* tetragonal ordered Ca2Sb0.5As0.5 in P4/mmm, No. 123: PET-OMat-S (machine-learned potential) cell volume (6 atoms) 187.4 Å³
* orthorhombic AgGa2AsSeS in C2221, No. 20: PET-OMat-S (machine-learned potential) cell volume (24 atoms) 575.5 Å³
* orthorhombic Zr2GeSiO8 in Cmmm, No. 65: rigid-ion Morse (force field) cell volume 258.8 Å³, number of atoms in the cell 24
* orthorhombic ordered Ta0.25Nb0.75W in Cmmm, No. 65: PET-MAD-S 1.6 (machine-learned potential) cell volume (16 atoms) 271.9 Å³
* ZrSiO4 in R-3m: PBEsol cell volume (hexagonal axes) 168.3 Å³, number of formula units Z 3
* Cu6MgO8 in Fm-3m: r2SCAN cell volume 729.0 Å³, number of formula units Z 4, volume per atom 12.15 Å³
* tetragonal V2Mn in I4/mmm, No. 139: r2SCAN cell volume (Z = 2) 73.98 Å³
* tetragonal CsRbNiH4 in I-4m2, No. 119: r2SCAN cell volume 302.3 Å³, number of formula units Z 2
* tetragonal SrFeCoSi2 in I-4m2, No. 119: PET-OMat-S (machine-learned potential) cell volume 169.2 Å³, number of atoms in the cell 10
* trigonal WMo2 in P-3m1, No. 164: PBEsol cell volume (Z = 1) 46.38 Å³
* tetragonal Cr4Al5 in I4/mmm, No. 139: r2SCAN (remark: doubtful) cell volume 263.0 Å³, number of atoms in the cell 18, volume per atom 14.61 Å³
* monoclinic In2SnI4 in C2/m, No. 12: PBEsol cell volume (Z = 2) 598.0 Å³
* hexagonal Ti2Ga in P-62m, No. 189: r2SCAN cell volume 98.52 Å³, number of formula units Z 2
* Li2CN2 in I4/mmm: r2SCAN+rVV10 cell volume (10 atoms) 115.0 Å³, volume per atom 11.50 Å³
* zinc-blende GaAs in F-43m: r2SCAN cell volume 182.3 Å³, number of formula units Z 4
* tetragonal Ca3W2O7 in I4/mmm, No. 139: r2SCAN cell volume (Z = 2) 304.4 Å³
* trigonal CrMoCN in P3m1, No. 156: PET-OMat-S (machine-learned potential) cell volume (Z = 1) 37.51 Å³, volume per atom 9.378 Å³
* tetragonal Na2CaMgAs2 in P-4m2, No. 115: PET-OMat-S (machine-learned potential) cell volume (Z = 1) 159.8 Å³
* hexagonal TlI in P63/mmc, No. 194: r2SCAN cell volume (Z = 2) 175.0 Å³
* tetragonal DyVO4 in I41/amd, No. 141: PBE cell volume (24 atoms) 326.4 Å³
* trigonal YSc3In2N6 in P3m1, No. 156: PBEsol cell volume (Z = 1) 145.5 Å³
* Zr3Sb in Cmcm: r2SCAN+rVV10 cell volume 363.0 Å³, number of atoms in the cell 16
* orthorhombic CsK3H3Br in Pmmm, No. 47: PET-MAD-S 1.6 (machine-learned potential) cell volume 234.1 Å³, number of atoms in the cell 8, volume per atom 29.26 Å³
* LiCuS2 in Pnnm: MACE-MPA-0 (machine-learned potential) cell volume 136.3 Å³, number of atoms in the cell 8
* triclinic Be2Zn3CdSe3STe2 in P1, No. 1: r2SCAN+SOC cell volume 274.9 Å³, number of atoms in the cell 12
* half-Heusler HfPdSn: LAK cell volume (Z = 4) 264.2 Å³, volume per atom 22.02 Å³
* orthorhombic HgCl2 in Pnma, No. 62: r2SCAN cell volume (Z = 4) 338.4 Å³
* tetragonal Mg2CdHgSe4 in I-42m, No. 121: PET-OMAD-S (machine-learned potential) cell volume (16 atoms) 436.3 Å³
* tetragonal CuPS3 in P42/mnm, No. 136: r2SCAN cell volume (20 atoms) 421.6 Å³, volume per atom 21.08 Å³
* tetragonal Ag2Zr2Zn in I4/mmm, No. 139: PET-MAD-S 1.6 (machine-learned potential) cell volume (10 atoms) 188.9 Å³
* clinopyroxene CaZnGe2O6: r2SCAN cell volume (40 atoms) 477.6 Å³
* trigonal VMo2Se6 in P-31m, No. 162: BEEF-vdW cell volume (Z = 1) 200.0 Å³